formula	symmetry	method	result
YNi2Al3	P6/mmm	r2SCAN	average Bader volume of Y 15.2 Å^3; average Bader volume of Ni 23.2 Å^3; average Bader volume of Al 10.8 Å^3
SnNb6Te	Pm-3	r2SCAN	average Bader volume of Nb 17.0 Å^3; average Bader volume of Sn 21.8 Å^3; average Bader volume of Te 23.7 Å^3
Au2Y2Ca	P4/mbm	r2SCAN	average Bader volume of Ca 16.8 Å^3; average Bader volume of Y 18.2 Å^3; average Bader volume of Au 37.9 Å^3
NaV2Br6	C2/m	r2SCAN+U+rVV10	average Bader volume of Na 9.6 Å^3; average Bader volume of V 11.1 Å^3; average Bader volume of Br 34.9 Å^3
Rb6IF12	R-3	r2SCAN	average Bader volume of Rb 27.4 Å^3; average Bader volume of I 12.1 Å^3; average Bader volume of F 19.1 Å^3
Gd2Ge2O7	P1	r2SCAN	average Bader volume of Gd 14.3 Å^3; average Bader volume of Ge 7.8 Å^3; average Bader volume of O 14.1 Å^3
C14H26CoO20S2	P-1	r2SCAN+U+rVV10	average Bader volume of Co 9.3 Å^3; average Bader volume of H 2.7 Å^3; average Bader volume of C 9.1 Å^3; average Bader volume of O 17.4 Å^3; average Bader volume of S 5.3 Å^3
PtLa6Br10	P-1	r2SCAN+rVV10	average Bader volume of La 23.8 Å^3; average Bader volume of Pt 40.1 Å^3; average Bader volume of Br 37.5 Å^3
SbAsTe3	Pnma	r2SCAN+rVV10	average Bader volume of Sb 29.0 Å^3; average Bader volume of As 20.1 Å^3; average Bader volume of Te 36.4 Å^3
US2I2	C2/m	r2SCAN+rVV10	average Bader volume of U 20.0 Å^3; average Bader volume of S 28.2 Å^3; average Bader volume of I 46.2 Å^3
In3MnLa3Ge2	P-62m	r2SCAN	average Bader volume of La 24.0 Å^3; average Bader volume of Mn 18.5 Å^3; average Bader volume of In 26.4 Å^3; average Bader volume of Ge 28.5 Å^3
Al2In2Mg7	C2/m	r2SCAN	average Bader volume of Mg 10.7 Å^3; average Bader volume of In 47.4 Å^3; average Bader volume of Al 36.6 Å^3
Eu2Mo3O10(SeO3)2·H2O	P21/m	r2SCAN	average Bader volume of Eu 15.0 Å^3; average Bader volume of Mo 9.1 Å^3; average Bader volume of H 1.7 Å^3; average Bader volume of Se 15.5 Å^3; average Bader volume of O 15.1 Å^3
Mg3Rh5	Cmmm	r2SCAN	average Bader volume of Mg 5.0 Å^3; average Bader volume of Rh 20.2 Å^3
K2Cu2PuTe4	C2/m	r2SCAN+rVV10	average Bader volume of K 22.1 Å^3; average Bader volume of Cu 15.7 Å^3; average Bader volume of Pu 21.7 Å^3; average Bader volume of Te 42.2 Å^3
InNi2Ca6	Immm	r2SCAN	average Bader volume of Ca 18.6 Å^3; average Bader volume of Ni 36.4 Å^3; average Bader volume of In 61.5 Å^3